Q: What does r2SCAN+rVV10 give for BiTeSe3 in P2_1/m?
A: The net magnetic moment is 0.00 μB per formula unit.

Task: estimate the r2SCAN+rVV10 result for Cs2PbAs2 in Ibam.
Answer: net magnetic moment 0.00 μB per formula unit

Q: What does r2SCAN meta-GGA give for Li2PdF5 in C2/c?
A: The net magnetic moment is 0.00 μB per formula unit.

Task: estimate the r2SCAN+rVV10 result for CdIBr in R3m.
Answer: net magnetic moment 0.00 μB per formula unit

Q: What does r2SCAN meta-GGA give for Cd15ZnSe16S16 in R3?
A: The net magnetic moment is 0.00 μB per formula unit.

Q: What does revPBE give for VCl3 in R-3?
A: The net magnetic moment is 2.0 μB per formula unit.

Task: estimate the DFT (PBEsol) result for Ni4Al in Imma.
Answer: net magnetic moment 0.49 μB per formula unit

Q: What does HSE06 hybrid DFT give for BaSr2RuO5 in Imm2?
A: The net magnetic moment is 0.40 μB per formula unit.

Q: What does r2SCAN meta-GGA give for NaTbS2 in R-3m (remark: other calculations of this phase find no net moment)?
A: The net magnetic moment is 6.0 μB per formula unit.

Task: estimate the r2SCAN meta-GGA result for Sr3AsI3 in I4_132.
Answer: net magnetic moment 0.00 μB per formula unit

Task: estimate the HSE06 hybrid DFT result for ZnV2Te4 in C2/m (remark: another spin order may be lower).
Answer: net magnetic moment 4.01 μB per formula unit

Task: estimate the r2SCAN+rVV10 result for Mg6As3P in Ia-3.
Answer: net magnetic moment 0.00 μB per formula unit

Q: What does HSE06 hybrid DFT give for Er2HfS5 in Pnma (remark: 4f moments left out)?
A: The net magnetic moment is 0.00 μB per formula unit.

Q: What does AM05 give for VCrTi2Ta2C6 in C2 (remark: another spin order may be lower)?
A: The net magnetic moment is 0.95 μB per formula unit.

Q: What does r2SCAN+rVV10 give for HgPu2Br6 in C2/m?
A: The net magnetic moment is 0.00 μB per formula unit.

Task: estimate the r2SCAN+U result for Li3CrO4 in P-43m.
Answer: net magnetic moment 0.00 μB per formula unit